Simulation summary

tetragonal Zr2VNiGe2 (P-4m2) by MACE-MPA-0 (machine-learned potential) -> elastic constant C44 64.45 GPa, isotropic Poisson ratio (VRH) 0.277, polycrystalline longitudinal elastic wave velocity vl 5.777 km/s, transverse acoustic velocity vT in polycrystalline form 3.207 km/s, ΘD (elastic) 416.3 K
Pnma ZrPtGe(001) on R-3m Ba2NF(0001) by r²SCAN+rVV10 -> minimum interfacial distance 2.09 Å, interface dipole barrier 1.27 eV
rhombohedral In2Al5As4P3 (R3m) by DFT-LDA -> theoretical direct band gap 1.048 eV
rutile SnO2, at 600 K by r²SCAN -> frequency at 50% cumulative lattice thermal conductivity 105 cm^-1, frequency at 90% cumulative lattice thermal conductivity 250 cm^-1
NiTa2Se6 (C2/m), sheet, 1 layer by rVV10 -> cleavage energy Ecl 0.4 J/m2
delta-AlO(OH) (Pmn21), at 600 K by r²SCAN -> median mean free path of heat carriers 8.1 nm, median group velocity of heat-carrying phonons 5.3 km/s, median lifetime of heat-carrying phonons 1.5 ps
orthorhombic Y2TaCo2 (Immm) by r²SCAN -> volume per atom 19 A^3/atom
monoclinic LiFeW2O8 (C2/c), titanium atom occupying an iron lattice site (Ti_Fe), 1 in 4 by r²SCAN (remark: not the ground state) -> theoretical widest band gap in the vicinity of the Fermi level 1.624 eV, theoretical highest occupied to lowest unoccupied eigenvalue gap 0.000 eV